First-principles data

With PBEsol, we obtain for cubic magnesium dioxide (under biaxial strain of -2% in the (001) plane) a lowest optical-branch frequency at the BZ center (negative for an imaginary mode) of 211.7 1/cm, a mean κ_lat (T = 300 K) of 36.58 W/(m K) and an isotropic average of the lattice thermal conductivity tensor at 300 K in the absence of isotopic disorder of 38.48 W/(m K).
With LDA, we obtain for AgAsIn2S2 (I-4m2) a lowest optical-branch frequency at the BZ center (negative for an imaginary mode) of 37.41 1/cm.
Calculations on Cu2Ge3S2Se3 (R3m) (at 0.5 gigapascals) with r2SCAN yield a lowest optical-branch frequency at the BZ center (negative for an imaginary mode) of -68.29 1/cm.
Calculations on F6NiPt (R-3) (under biaxial strain of +1.5% in the (10-10) plane) with PBEsol yield a lowest optical-branch frequency at the BZ center (negative for an imaginary mode) of 140.3 1/cm.
With r2SCAN, we obtain for Mo2W (Fmmm) (with the lattice vectors of NbMo2) a lowest optical-branch frequency at the BZ center (negative for an imaginary mode) of 127.3 1/cm.
With r2SCAN, we obtain for Ga2AlNP2 (P3m1) (+1% biaxial strain in the (0001) plane) a lowest optical-branch frequency at the BZ center (negative for an imaginary mode) of 76.52 1/cm.
Calculations on CN2Nb2W (Amm2) with HSE06 yield a lowest optical-branch frequency at the BZ center (negative for an imaginary mode) of 165.2 1/cm.
With r2SCAN, we obtain for Co2Ni2Pt (C2/m) a lowest optical-branch frequency at the BZ center (negative for an imaginary mode) of 144.5 1/cm.